At the HSE06 level, HgB4O7 (space group Pmn21) shows a computed min. direct gap of 3.70 eV, a computed band-gap energy (incl. SOC) of 3.54 eV, a calculated density of 6.00 g/cm³ and a signed distance to the hull of all other phases (positive above) of 65 meV per atom. At the r2SCAN+rVV10 level, amorphous In0.66Sn0.23Hf0.11O1.67 (remark: a learned potential made the glass) shows a mass density (ρ) of 7.103 g/cm³, a Young modulus of 114.512 GPa, an avg. CN of cations of 5.794, an avg. bond length of 2.131 angstrom and a formation energy E_f of -2.006 eV atom⁻¹. At the r²SCAN level, ordered Ba0.5Sr0.5Sn (space group Amm2, no. 38) shows a bulk modulus K of 33 GPa. According to r2SCAN+rVV10, Dy2CdTe4 (space group Fd-3m, no. 227) has a bulk modulus K of 47 GPa. According to r²SCAN, CaMgRu2Ge2 (space group P4mm) has a real permittivity ε′ at 633 nm of 3.7 and an imaginary part of the dielectric function at 633 nm of 17. According to r2SCAN+rVV10, Ca4AsBr5 (space group C2/m, no. 12) has an average net Bader charge per Ca atom of 1.51 e, an average net Bader charge per As atom of -1.99 e and an average net Bader charge per Br atom of -0.81 e. At the r2SCAN+rVV10 level, the 121Sb Mössbauer spectrum of Ra2BeSb2 (space group Ibam) shows a Sb Mössbauer isomer shift with respect to InSb of 1.17 mm/s, a quadrupole coupling eQV_zz at the Sb site of 4.55 mm/s, a Sb-site Vzz of -10.4 ×10²¹ V/m² and an EFG asymmetry parameter η at the Sb site of 0.20. At the PET-MAD-S 1.6 (machine-learned potential) level, B2 ruthenium aluminide (space group Pm-3m, no. 221) (+1.5% (110) biaxial strain, out-of-plane dimension fixed) (remark: without LO-TO splitting) shows a highest Γ-point phonon frequency of 310 cm⁻¹.